Calculated properties

HSE06+SOC predicts that holes in trigonal barium calcium antimonide (BaCa2Sb2) in No. 164 has a Seebeck coefficient at 900 K (doping 1e+18 per cm³) of 706 μV/K, a Seebeck coefficient at 900 K (doping 1e+19 per cm³) of 508 μV/K, a Seebeck coefficient at 900 K (doping 1e+20 per cm³) of 317 μV/K and a Seebeck coefficient at 900 K (doping 1e+21 per cm³) of 155 μV/K.
r2SCAN+SOC predicts that holes in hexagonal ytterbium magnesium hydride (Yb4Mg3H14) in No. 189 (remark: The undoped crystal's own electrons and holes change the coefficient by 10 μV/K or more up to 10¹⁹ per cm³ at 300 K, up to 10²¹ at 600 K and up to 10²¹ at 900 K, and the second set's often at heavier doping and lower temperature too. Those values, of which some even have their sign reversed, hang on the gap, and on giving electrons and holes the same relaxation time. r2SCAN usually makes a gap too narrow. HSE06 gives these bands a gap of 1.83 eV; The holes are so heavy that they may hop rather than move in bands, which the calculation assumes) has a Seebeck coefficient at 900 K (doping 1e+18 per cm³) of -238 μV/K, a Seebeck coefficient at 900 K (doping 1e+19 per cm³) of -239 μV/K, a Seebeck coefficient at 900 K (doping 1e+20 per cm³) of -246 μV/K and a Seebeck coefficient at 900 K (doping 1e+21 per cm³) of -305 μV/K.